DFT results

NiW2 [Fm-3m] | EAM (force field) | unit-cell volume: 202.8 Å³ | number of atoms in the cell: 12 | volume per atom: 16.90 Å³
RhIn4 [P4/mmm] | PET-MAD-S 1.6 (machine-learned potential) | volume of the conventional unit cell: 118.8 Å³ | number of atoms in the cell: 5
TiRu2Sb [I4/mmm] | DFT-PBE | unit cell volume (Z = 2): 125.8 Å³
Ga2Ra3N4 [Pnna] | DFT (r2SCAN) | unit cell volume: 701.6 Å³ | number of atoms in the cell: 36 | volume per atom: 19.49 Å³
OsLaP [P213] | DFT-PBE | volume of the unit cell (Z = 4): 253.7 Å³
Au5Mo [Cmmm] | SevenNet-0 (machine-learned potential) (remark: not the ground state) | unit-cell volume: 208.5 Å³ | number of formula units Z: 2 | volume per atom: 17.37 Å³
Sn3Sc3Si2 [P-62m] | DFT (r2SCAN) | cell volume V: 168.9 Å³ | number of formula units Z: 1 | volume per atom: 21.11 Å³
dinickel phosphide (Ni2P) [P42/mnm] | MACE-MPA-0 (machine-learned potential) | unit cell volume (6 atoms): 82.03 Å³ | volume per atom: 13.67 Å³
CoMn2 [I4/mmm] | DFT (r2SCAN) | volume of the unit cell (Z = 2): 75.30 Å³
V3Ni10Si [C2/m] | r2SCANh | cell volume (Z = 4): 606.5 Å³
Cu4Mo [I4/m] | DFT (LDA) | unit cell volume: 117.5 Å³ | number of formula units Z: 2
Mg7ZnO8 [Pmmm] | DFT-PBEsol | volume of the unit cell: 150.1 Å³ | number of formula units Z: 1
CoCu2Ba2O2S2 [I4/mmm] | DFT (r2SCAN) | cell volume: 310.7 Å³ | number of formula units Z: 2 | volume per atom: 17.26 Å³
magnesium selenate (MgSeO4) [I-4] | hybrid DFT (HSE06) | cell volume V: 230.7 Å³ | number of atoms in the cell: 12
Ga3InAs3Sb [Cm] | PBE+D3 | unit cell volume: 418.2 Å³ | number of formula units Z: 2 | volume per atom: 26.14 Å³
filled skutterudite Ru4CeP12 | DFT (r2SCAN) | unit cell volume: 524.6 Å³ | number of formula units Z: 2